DFT results

| Compound | Space group | System | Functional | Remark | Defect formation energy [eV] |
|---|---|---|---|---|---|
| TiCu3S4 | P-43m | neutral Ti vacancy defect (v_{Ti}), relative to the pure elements, supercell of 32 atoms | HSE06 | doubtful: it includes the strain energy of another functional's geometry | 6.65 |
| Y3RhPd2In2Sn | Cm | neutral antisite Sn on the In sublattice (Sn_{In}), relative to the pure elements, supercell of 27 atoms | PBEsol | - | -0.57 |
| Y5Ge4 | Cmce | neutral Ge vacancy defect (v_{Ge}), 8d site (0.2, 0, 0), Ge-rich conditions | r2SCAN | - | 2.41 |
| Rb4CdCl6 | R-3c | neutral Cl vacancy defect (v_{Cl}), chlorine chemical potential at its upper limit | r2SCAN+rVV10 | - | 4.12 |
| Pt2CuGa3 | R-3c | neutral Pt vacancy defect (v_{Pt}), relative to the pure elements, supercell of 24 atoms | r2SCAN | - | 2.47 |
| LaCu4P3 | P4/mmm | neutral O interstitial defect (O_{i}), relative to the pure elements, supercell of 32 atoms | PBEsol | - | -1.35 |
| Na2PdH4 | I4/mmm | neutral Na vacancy, 28-atom cell, from the pure elements | r2SCAN | - | 3.98 |
| BaRh2Si2 | P2_1/c | neutral Rh vacancy defect (v_{Rh}), 4e site (0.14, 0.67, 0.67), under Rh-rich conditions | r2SCAN | - | 2.75 |
| LiNiBO3 | P-6 | neutral Ni vacancy defect (v_{Ni}), nickel chemical potential at its upper limit | r2SCAN+U | - | 4.36 |
| La4SbN2 | P2_1/m | neutral Sb vacancy defect (v_{Sb}), relative to the pure elements, supercell of 28 atoms | r2SCAN | - | 3.71 |
| K2ZnH4 | Pnma | neutral Zn vacancy defect (v_{Zn}), zinc chemical potential at its upper limit | r2SCAN | - | 1.90 |
| ordered Ga0.2Al0.8N | Cm | neutral Ga vacancy defect (v_{Ga}), relative to the pure elements, supercell of 50 atoms | MACE-MPA-0 (machine-learned potential) | - | 6.23 |